LDA gives Cd3ZnO4 (space group Cmmm) an energy of formation of -1.32 eV per atom.

r²SCAN+rVV10 predicts that triclinic C$_{10}$H$_{18}$O$_4$ (space group P-1, #2) has an energy of formation of -0.39 eV per atom.

r2SCAN predicts that orthorhombic Al$_2$Ru$_3$Ge$_4$ (space group Cmcm, #63) has an energy of formation of -0.33 eV per atom.

PBEsol gives monoclinic Ta$_2$BiY$_2$LaO$_{12}$ (space group P2/c, #13) an energy of formation of -2.89 eV per atom.

r²SCAN+rVV10 gives Rh(CO2)(CO3) (space group R32) an energy of formation of -1.17 eV per atom.

r2SCAN predicts that orthorhombic LaBS$_3$ (space group Pna2$_1$, #33) has an energy of formation of -1.56 eV per atom.

r2SCAN predicts that monoclinic TiHgLa$_2$O$_6$ (space group P2$_1$/c, #14) has an energy of formation of -2.96 eV per atom.

MACE-MPA-0 (machine-learned potential) predicts that orthorhombic ZrHf$_7$C$_2$N$_2$ (space group Pmm2, #25) has an energy of formation of -0.98 eV per atom.

r2SCAN predicts that tetragonal Cu$_2$NbTiGe$_4$ (space group P4mm, #99) has an energy of formation of -0.32 eV per atom.

r²SCAN+U gives tetragonal NpCs$_2$Br$_5$Cl (space group I4mm, #107) an energy of formation of -1.98 eV per atom.

OFR2 gives orthorhombic HgCr$_2$N (space group Pmmn, #59) (remark: doubtful: it includes the strain energy of another functional's geometry) an energy of formation of -0.15 eV per atom.

r2SCAN predicts that monoclinic AlSc$_6$As$_2$Se$_3$ (space group C2/m, #12) has an energy of formation of -1.49 eV per atom.

HSE06 gives monoclinic Sn$_2$Pb$_3$S$_5$ (space group C2/m, #12) an energy of formation of -0.46 eV per atom.

vdW-DF3-opt2 gives hexagonal Al$_3$Pd$_2$Y (space group P6/mmm, #191) an energy of formation of -0.86 eV per atom.

r²SCAN+rVV10 predicts that Cs2Hg2ThI6 (space group C2/m) has an energy of formation of -1.23 eV per atom.

r²SCAN+rVV10 gives monoclinic InMgAgTe$_3$ (space group Cm, #8) an energy of formation of -0.54 eV per atom.

r2SCAN predicts that tetragonal SnGe$_3$Si$_6$ (space group I-4m2, #119) has an energy of formation of 0.07 eV per atom.

rev-vdW-DF2 gives orthorhombic CdEuGeSe$_4$ (space group Ama2, #40) an energy of formation of -0.87 eV per atom.

rev-vdW-DF2 predicts that orthorhombic sulfur(IV) oxide (space group Aea2, #41) has an energy of formation of -1.08 eV per atom.

r²SCAN+rVV10 gives triclinic C$_{17}$H$_{13}$BrClNO (space group P-1, #2) an energy of formation of -0.08 eV per atom.

PET-MAD-S 1.6 (machine-learned potential) gives tetragonal Al$_2$GaAs$_2$Sb (space group I-4m2, #119) an energy of formation of -0.41 eV per atom.

rVV10 predicts that triclinic Ti$_2$VTaSe$_8$ (space group P-1, #2) has an energy of formation of -0.88 eV per atom.

r2SCAN predicts that orthorhombic Hg$_2$SeTe (space group Pmmn, #59) has an energy of formation of -0.07 eV per atom.

r2SCAN gives orthorhombic BiCdSr$_2$Sb (space group Cmc2$_1$, #36) an energy of formation of -0.96 eV per atom.